First-principles data

RbAsF6 (R-3m) by r²SCAN -> volume per atom 15.8 A^3/atom